Calculated properties

formula	symmetry	method	ΔE$_{hull}$ [meV per atom]	ρ$_{calc}$ [g/cm3]
rhombohedral Mg$_{2}$CdPuO$_{6}$	R3, rhombohedral	r2SCAN+U	88	6.82